| formula | space group | theory | elastic tensor component C46 [GPa] |
|---|---|---|---|
| RhIr3Ge4 | Pm | DFT-r2SCAN | 0.4 |